| crystal | symmetry | case | method | calculated Eg [eV] | experimental value |
|---|---|---|---|---|---|
| tetragonal Au2Rb3Br | P4/mmm | - | HSE06 | 1.16 | - |
| VO2(R) | - | (101) face, 11.9 Å thick film | r2SCAN | 0.00 | bulk VO2 (P21/c): band gap 0.6 eV (298 K) |